Simulation summary

Formula & Symmetry & Method & Linear thermal expansion coefficient α_a at 300 K [ppm/K] & α_b (300 K) [ppm/K] & Coefficient of thermal expansion (CTE) in the c direction at 300 K [ppm/K] \\
\hline
CdI2-type HfSe2 & - & r2SCAN+rVV10 & 9.9 & 9.9 & 18.8 \\
GaInN2 & Pmc21 & DFT-r2SCAN & 4.7 & 4.3 & 3.3 \\